## AlSe (P63/mmc), (0001) surface
r2SCAN+rVV10 results
surface ionization energy: 5.81 eV

## Ca2NbN3 (C2/c), (20-1) surface, ending in N over Ca2NbN, from the bulk band edges
r²SCAN results
surface ionization energy: 3.53 eV

## Sr$_3$Cu$_2$Fe$_2$O$_5$Se$_2$ (001) (I4/mmm), half a plane of Cu termination above Se, from the bulk band edges
r²SCAN results
surface ionization energy: 4.91 eV

## ZnCr$_2$SnO$_6$ (01$\bar{1}$5) (R3), O termination above O and CrSn, from the bulk band edges
r2SCAN+U results
surface ionization energy: 6.40 eV